First-principles data

According to r2SCAN+rVV10, La4SnSe3 (I4/mmm, #139) has a compression modulus of 66 GPa.